With DFT-r2SCAN, we obtain for the W-Ni-Rh compound WNi4Rh (C2/m, No. 12) an electronic DOS at the Fermi energy of 0.94 per eV per atom.